DFT results

compound	space group	system	measured	method	result
Rb₂TlSbSe₃	P2₁3	-	-	r2SCAN+rVV10	ρ 5.05 g cm⁻³; ΔE vs. competing phases -2 meV/atom; cohesive energy (E_coh) 3.02 eV atom⁻¹
rhombohedral BTO	-	uniaxially strained by -1.5% along [0001]	-	PBE	harmonic mean of the directional hole effective masses 1.292 m0; strain-induced change in total energy 1.963 meV/atom; longitudinal stress in uniaxial tension (+) or compression (−) -3.184 GPa
Cu₃Zn₂S₄	Pm	NSP calculation	-	r2SCAN	volume 17.7 Å3/atom
chalcopyrite AGSe	-	-	band gap = 1.83 eV	HSE06@PBE	calculated min. direct gap 1.258 eV
orthorhombic osmium diboride	Pmmn	-	-	PET-OMAD-S (machine-learned potential)	formation energy from the elements -0.23 eV atom⁻¹
bulk Janus 2H-MoSSe	-	-	-	rev-vdW-DF2	volume 19.1 Å3/atom
KRaBaPt	P3m1	-	-	r2SCAN+rVV10	K 10 GPa; G 4 GPa; Young's modulus 12 GPa
fergusonite yttrium niobate	-	-	-	PBEsol	bulk modulus B_0 155 GPa
cesium auride (CsAu)	Cmcm	-	CsAu (CsCl type, Pm-3m): density = 7.065 g/cm³	r2SCAN	ρ 6.82 g cm⁻³; ΔE vs. competing phases -30 meV/atom; cohesive energy (E_coh) 2.42 eV atom⁻¹
breithauptite (nickel antimonide)	-	at a pressure of 10 GPa	-	PBE	DOS within ~0.2 eV of E_F 0.435 states/eV per atom
chromium disilicide (CrSi₂)	I4/mmm	-	CrSi2 (P6222): band gap = 0.36 eV (single crystal, indirect, optical)	r2SCAN	calculated bandgap energy 0.00 eV
CrNiB2	Amm2	-	-	r2SCAN	ρ 6.77 g cm⁻³; cohesive energy (E_coh) 5.42 eV atom⁻¹; N(E_F) 0.344 per eV per atom
BaCdS₂	P3m1	-	-	HSE06	calculated direct gap E_g^dir 2.31 eV
Sr2Pd3Ge4	Cmcm	-	-	a learned potential, quasi-harmonic to first order, on a structure that the potential relaxed and DFT didn't	direction-averaged linear CTE at 300 K (MLIP) 14.2 ppm/K; Grüneisen parameter γ at 300 K (MLIP) 1.81; (∂P/∂T)_V at 300 K from a machine-learned interatomic potential 3.57 MPa/K; lattice thermal expansion coefficient (1/a)(da/dT) at 300 K with an ML potential 22.5 ppm/K; coefficient of thermal expansion in the b direction at 300 K calculated with a machine learning interatomic potential -2.4 ppm/K; MLIP-predicted c-axis CTE at 300 K 22.6 ppm/K
ZrSSe	C2/m	2D slab, 2-layer	-	PET-MAD-S 1.6+D3(BJ) (machine-learned potential)	energy of cleavage 0.35 J m-2
CuAs2O4	P42/mbc	-	density = 4.49 g/cm³ (trippkeite, single crystal)	r2SCAN	ρ 4.41 g cm⁻³; ΔE vs. competing phases -6 meV/atom; cohesive energy (E_coh) 4.13 eV atom⁻¹